Calculated properties

NaTiAlTaO6 in R3 by r²SCAN (remark: doubtful: it includes the strain energy of another functional's geometry) => E<sub>mix</sub> (ref. NaAl<sub>2</sub>TaO<sub>6</sub> and NaTi<sub>2</sub>TaO<sub>6</sub>, both R-3) 3.790 meV/atom